Simulation summary

r2SCAN predicts that orthorhombic Cd₇Sc [Cmcm] has a field gradient Vzz (Sc) of -0.78 ×10²¹ V/m², a field gradient's asymmetry (Sc) of 0.11, a quadrupole coupling size (Sc) of 4.13 MHz and a highest NQR line (Sc) of 0.885 MHz.
r2SCAN+rVV10 with HSE06 band edges gives a selenium vacancy (V_{Se}) in monoclinic Sn₂InBi₃Se₈ [C2/m] (Wyckoff site 4i, x = 0.12, y = 0, z = 0.46) (remark: further charges may be stable) a transition level above valence band (+2/+1) of 0.65 eV, a transition level below conduction band (+2/+1) of 0.00 eV, a transition level above valence band (+1/0) of 0.65 eV and a transition level below conduction band (+1/0) of 0.00 eV.
HSE06 predicts that orthorhombic MnAcO₂S [Cmcm] has a theoretical band gap of 3.26 eV.
r2SCAN+rVV10 predicts that SbO2H5Cl6 [C2/c] has an energy above hull of 0.0 meV/atom, a cohesive energy of 3.00 eV/atom, a density of 2.57 g/cm³ and a formation energy with spin-orbit coupling of -1.000 eV/atom.